DFT results

Fe3Co4Al (P4/mmm)
functional: r2SCAN
vibrational entropy (50 K): 4.8 J/(mol K)
vibrational entropy (100 K): 36.0 J/(mol K)
vibrational entropy (200 K): 119.2 J/(mol K)
vibrational entropy (298 K): 185.6 J/(mol K)
vibrational entropy (600 K): 316.8 J/(mol K)
vibrational entropy (1000 K): 416.8 J/(mol K)

Pt5NiGe3 (Amm2)
functional: PBEsol+DMFT
electronic heat capacity coefficient γ: 5.544 mJ/(mol K²)

ErCu4Ag (F-43m)
functional: r2SCAN
vibrational entropy (50 K): 22.8 J/(mol K)
vibrational entropy (100 K): 78.0 J/(mol K)
vibrational entropy (200 K): 163.2 J/(mol K)
vibrational entropy (298 K): 219.6 J/(mol K)
vibrational entropy (600 K): 321.6 J/(mol K)
vibrational entropy (1000 K): 397.8 J/(mol K)

Hf4MoPd (P4/mmm)
functional: PBEsol+DMFT
electronic heat capacity coefficient γ: 18.462 mJ/(mol K²)

Mg6IrZn12 (R-3)
functional: r2SCAN
energy above hull: 91 meV/atom
cohesive energy: 1.98 eV/atom
states at Fermi level: 0.29 per eV per atom
unenhanced Sommerfeld coefficient: 12.9 mJ/(mol K²)
density: 5.99 g/cm³
formation energy with spin-orbit coupling: -0.134 eV/atom

Ni7Pt5 (C2/m)
functional: r2SCAN
energy above hull: 38 meV/atom
cohesive energy: 5.16 eV/atom
states at Fermi level: 0.83 per eV per atom
unenhanced Sommerfeld coefficient: 23.4 mJ/(mol K²)
density: 14.95 g/cm³
formation energy with spin-orbit coupling: -0.075 eV/atom

La2Au4ZnSi3 (P-4m2)
functional: r2SCAN
energy above hull: 0.0 meV/atom
cohesive energy: 4.40 eV/atom
states at Fermi level: 0.36 per eV per atom
unenhanced Sommerfeld coefficient: 8.5 mJ/(mol K²)
density: 10.2 g/cm³
formation energy with spin-orbit coupling: -0.730 eV/atom

ZrCo2As2 (P4/nmm)
functional: PBEsol+DMFT
electronic heat capacity coefficient γ: 19.255 mJ/(mol K²)